According to r2SCAN, Mn$_2$Ni$_5$Co [P3m1, no. 156] (remark: another spin order may be lower) has a magnetic moment per formula unit of 12.60 μB.
At the r2SCAN level, TlZr$_2$AsS$_2$ [R$\bar{3}$m, no. 166] shows a magnetic moment of 0.00 μB/formula unit.
At the HSE06 level, Ca3(PO4)2 [R-3m] shows a total magnetic moment per formula unit of 0.00 μB.
At the HSEsol level, Ba$_2$Sb$_2$Te$_5$ [P2$_1$, no. 4] shows a magnetic moment per formula unit of 0.00 μB.
According to r2SCAN, Bi3IrO7 [P-1] has a magnetic moment per formula unit of 0.00 μB.
At the r2SCAN+D3 level, Mg(HSO4)2·2H2O [P-1] shows a total spin moment of 0.00 μB/formula unit.
At the revPBE level, mullite-type Bi$_2$Fe$_4$O$_9$ (remark: in its own antiferromagnetic order) shows a net moment of 0.00 μB per formula unit.
At the r2SCAN level, β-zirconium monosilicide [Cmcm, no. 63] shows a net magnetic moment per formula unit of 0.00 μB.
At the r2SCAN+U level, Rb$_2$FeI$_2$Br$_2$ [P2$_1$2$_1$2, no. 18] (remark: the magnetic order is undecided) shows a magnetic moment of 4.00 μB per formula unit.
According to HSEsol, zircon-type LuPO4 [I41/amd] has a magnetic moment per formula unit of 0.00 μB.
According to r2SCAN, SrAuGa [Imm2, no. 44] has a net moment of 0.00 μB per formula unit.
At the r2SCAN+U level, Ca$_2$TaMoO$_6$ [P2$_1$/c, no. 14] shows a net magnetic moment of 0.00 μB per formula unit.
At the r2SCAN+rVV10 level, Rb2InGe4As7 [Pmn21] shows a magnetic moment of 0.00 μB per formula unit.
According to r2SCAN+U, SrNiP$_2$O$_7$ [P2$_1$/c, no. 14] (remark: the magnetic order is undecided) has a magnetic moment of 0.00 μB/formula unit.
At the HSE06 level, Y$_3$Cu$_4$W$_8$SbO$_{32}$ [C2, no. 5] shows a total spin moment per formula unit of 0.00 μB.
At the r2SCAN level, Ni$_4$Ga$_2$Ge$_5$ [R3m, no. 160] shows a total magnetic moment of 0.00 μB per formula unit.